At the r2SCAN level, YCo₂Ge₂ (I4/mmm) shows a ρ × λ (worst axis) of 19.7 ×10⁻¹⁶ Ω m².

At the r2SCAN level, RhPd₃Pt₄ (I4/mmm) shows an average Bader volume per Rh atom of 13.6 Å^3, an average Bader volume per Pd atom of 13.9 Å^3 and an average Bader volume per Pt atom of 16.1 Å^3.

According to r²SCAN+U, MgUF₅ (C2/c) has a nearest-neighbour Mg–F distance of 1.94 Å and a nearest-neighbour U–F distance of 2.27 Å.

According to PBEsol, Y₃InN (Pm3̄m) has a compression modulus of 94 GPa.

According to r²SCAN+rVV10, Sr₂SnSe₅ (P2₁2₁2) has an average Bader volume per Sr atom of 18.8 Å^3, an average Bader volume per Sn atom of 19.1 Å^3 and an average Bader volume per Se atom of 31.8 Å^3.

According to r²SCAN+U, Sr₂MnAsO₆ (I4/m) has a principal EFG component Vzz at the Sr site of -1.52 ×10²¹ V/m², a strontium electric field gradient (EFG) asymmetry parameter of 0.00, an absolute value of eQV_zz/h at the strontium nucleus of 11.2 MHz, a highest Sr NQR frequency of 1.87 MHz, a principal EFG component Vzz at the Mn site of -1.97 ×10²¹ V/m² and a manganese electric field gradient (EFG) asymmetry parameter of 0.00.

At the r²SCAN+U+rVV10 shifted to the HSE06 gap level, CsTiGeI₆ (C2) shows a computed E_onset − Eg of 0.11 eV, an E_onset (direct absorption, α = 10/μm) of 3.02 eV, a direct absorption coefficient at 589 nm of 4.5 per μm and an ideal solar cell efficiency for a 0.5 μm thick absorber with direct absorption only of 19.4 %.

At the r2SCAN level, CaRhIrGa2 (I-4m2) shows a DOS(EF) (with SOC) of 0.23 per eV per atom.

At the r2SCAN level, Ta2RhIrSn2 (Pm) shows an elastic modulus c46 of 6.6 GPa.

At the sX-LDA level, Li₅CuO₄ (C2/m) (ε_biax = -1.5% in the (100) plane) shows a computed minimum direct energy gap of 3.365 eV.

At the r2SCAN level, K₄Na₂Si₆O₁₅ (C2/c) shows a formation energy from the elements of -2.7 eV atom⁻¹.

According to r2SCAN, KCe₂CuS₄ (Cmcm) has a magnetic moment of 0.0 Bohr magnetons per atom.

At the r2SCAN level, Sc₂TiB₄O (R3̄m) shows a cell volume per atom of 10 Å³/atom.

According to PBEsol, YScIn2N4 (R-3m) has a frequency of the lowest Γ-point optical mode (negative values denote imaginary frequencies) of 85.76 1/cm, a relative permittivity εr (electronic contribution, averaged over directions) of 9.017, an average lattice thermal conductivity at 300 K of 8.446 W/m·K, a lattice contribution to the thermal conductivity normal to the c axis at 300 K of 9.586 W/m·K, a κL,c(300 K) of 6.166 W/m·K and an isotropic average of the lattice thermal conductivity tensor at 300 K in the absence of isotopic disorder of 8.453 W/m·K.

According to vdW-DF2, PbS2 (Pnnm) has a frequency of the lowest Γ-point optical mode (negative values denote imaginary frequencies) of 25.81 1/cm.

According to r2SCAN, Co₅Ni (P6̄2m) has a Co 3d partial density of states at the Fermi level per eV per Co atom of 0.74 and a Ni 3d partial density of states at the Fermi level per eV per Ni atom of 0.74.